First-principles data

BiRhO3 [Cmcm] by r2SCAN => EFG V_zz (Bi) -30.9 ×10²¹ V/m², (V_xx − V_yy)/V_zz at the Bi site 0.13, Bi NQCC (absolute value) 315 MHz, max. NQR freq. (Bi) 52.4 MHz, EFG V_zz (Rh) -4.48 ×10²¹ V/m², (V_xx − V_yy)/V_zz at the Rh site 0.53
BaB2TeO6 [R-3] by r2SCAN => EFG V_zz (Ba) -8.08 ×10²¹ V/m², (V_xx − V_yy)/V_zz at the Ba site 0.00, Ba NQCC (absolute value) 46.1 MHz, max. NQR freq. (Ba) 23.1 MHz, EFG V_zz (B) 2.60 ×10²¹ V/m², (V_xx − V_yy)/V_zz at the B site 0.00
C15 NbCo2 by r2SCAN => EFG V_zz (Nb) 0.00 ×10²¹ V/m², EFG V_zz (Co) -3.80 ×10²¹ V/m², (V_xx − V_yy)/V_zz at the Co site 0.00, Co NQCC (absolute value) 38.6 MHz, max. NQR freq. (Co) 8.27 MHz
NiS6F2 [C2/m] by r²SCAN+rVV10 => EFG V_zz (Ni) -3.50 ×10²¹ V/m², (V_xx − V_yy)/V_zz at the Ni site 0.10, Ni NQCC (absolute value) 13.7 MHz, max. NQR freq. (Ni) 6.87 MHz, EFG V_zz (F) 9.93 ×10²¹ V/m², (V_xx − V_yy)/V_zz at the F site 0.39
LuMnF7 [P21/m] by r²SCAN+U => EFG V_zz (Lu) 19.6 ×10²¹ V/m², (V_xx − V_yy)/V_zz at the Lu site 0.33, Lu NQCC (absolute value) 1653 MHz, max. NQR freq. (Lu) 350 MHz, EFG V_zz (Mn) -2.39 ×10²¹ V/m², (V_xx − V_yy)/V_zz at the Mn site 0.08
Na5LiBr6 [C2/m] by r²SCAN+rVV10 => EFG V_zz (Li) -0.01 ×10²¹ V/m², (V_xx − V_yy)/V_zz at the Li site 0.24, Li NQCC (absolute value) 0.010 MHz, max. NQR freq. (Li) 0.005 MHz
Mg2Cu2Ga3 [C2/m] by r2SCAN => EFG V_zz (Mg) -0.72 ×10²¹ V/m², (V_xx − V_yy)/V_zz at the Mg site 0.00, Mg NQCC (absolute value) 3.49 MHz, max. NQR freq. (Mg) 1.05 MHz, EFG V_zz (Cu) 1.74 ×10²¹ V/m², (V_xx − V_yy)/V_zz at the Cu site 0.46
Cs3AuO [P6_3/mmc] by r²SCAN+rVV10 => EFG V_zz (Cs) 9.94 ×10²¹ V/m², (V_xx − V_yy)/V_zz at the Cs site 0.38, Cs NQCC (absolute value) 0.824 MHz, max. NQR freq. (Cs) 0.174 MHz, EFG V_zz (O) -1.54 ×10²¹ V/m², (V_xx − V_yy)/V_zz at the O site 0.00
Li3PmBi2 [P-3m1] by r2SCAN => EFG V_zz (Bi) 2.61 ×10²¹ V/m², (V_xx − V_yy)/V_zz at the Bi site 0.00, Bi NQCC (absolute value) 26.7 MHz, max. NQR freq. (Bi) 4.44 MHz
CaYB12 [Fm-3m] by r2SCAN => EFG V_zz (Ca) 0.00 ×10²¹ V/m², EFG V_zz (Y) 0.00 ×10²¹ V/m², EFG V_zz (B) -1.22 ×10²¹ V/m², (V_xx − V_yy)/V_zz at the B site 0.09, B NQCC (absolute value) 1.20 MHz, max. NQR freq. (B) 0.600 MHz
Ba2Pd5P [I4mm] by r2SCAN => EFG V_zz (Ba) 15.5 ×10²¹ V/m², (V_xx − V_yy)/V_zz at the Ba site 0.41, Ba NQCC (absolute value) 88.2 MHz, max. NQR freq. (Ba) 45.4 MHz, EFG V_zz (P) -0.25 ×10²¹ V/m², (V_xx − V_yy)/V_zz at the P site 0.00
BiCoPa2O8 [I-4] by r²SCAN+U => EFG V_zz (Bi) 11.2 ×10²¹ V/m², (V_xx − V_yy)/V_zz at the Bi site 0.00, Bi NQCC (absolute value) 114 MHz, max. NQR freq. (Bi) 19.0 MHz, EFG V_zz (Co) -17.5 ×10²¹ V/m², (V_xx − V_yy)/V_zz at the Co site 0.00
Pd2Te3 [R-3c] by r²SCAN+rVV10 => EFG V_zz (Pd) 0.44 ×10²¹ V/m², (V_xx − V_yy)/V_zz at the Pd site 0.00, Pd NQCC (absolute value) 7.08 MHz, max. NQR freq. (Pd) 2.12 MHz, EFG V_zz (Te) -28.1 ×10²¹ V/m², (V_xx − V_yy)/V_zz at the Te site 0.11
Ba8SbP3I4 [R-3m] by r²SCAN+rVV10 => EFG V_zz (Sb) 5.10 ×10²¹ V/m², (V_xx − V_yy)/V_zz at the Sb site 0.00, Sb NQCC (absolute value) 66.9 MHz, max. NQR freq. (Sb) 20.1 MHz, EFG V_zz (P) 1.18 ×10²¹ V/m², (V_xx − V_yy)/V_zz at the P site 0.57
Ir4Al [I4/m] by r2SCAN => EFG V_zz (Al) 0.37 ×10²¹ V/m², (V_xx − V_yy)/V_zz at the Al site 0.00, Al NQCC (absolute value) 1.32 MHz, max. NQR freq. (Al) 0.397 MHz
C2H13NO12Se2U [P-1] by r²SCAN+rVV10 => EFG V_zz (N) 1.79 ×10²¹ V/m², (V_xx − V_yy)/V_zz at the N site 0.09, N NQCC (absolute value) 0.886 MHz, max. NQR freq. (N) 0.684 MHz, EFG V_zz (U) 99.6 ×10²¹ V/m², (V_xx − V_yy)/V_zz at the U site 0.34